DFT results

- PbFe₂(SeO₃)₄ in P1: DFT-HSE06 largest absolute integrated magnetization in any Fe atomic sphere 4.05 Bohr magnetons
- ScSe3 in Cmcm: r2SCAN+rVV10 atomic volume 21 Å³ per atom
- Cr₁₈Si₅O₃₃(CH₃)₅(BO₃) in P3: r2SCAN+U+rVV10 theoretical density 3.26 g/cm³, E_hull (compound itself excluded from the hull) 46 meV atom⁻¹
- LaPtInGa2 in P4/nmm: DFT-r2SCAN average Bader volume of La 22.9 Å3, average Bader volume of Pt 25.5 Å3, average Bader volume of In 24.8 Å3, average Bader volume of Ga 17.3 Å3